{"formula": "CaCuP", "sg": "P63/mmc", "xc": "r2SCAN", "magnetization M [Bohr magnetons per atom]": 0.00}
{"formula": "Sr4Tc3O10", "sg": "I4/mmm", "xc": "r2SCAN", "magnetization M [Bohr magnetons per atom]": 0.00}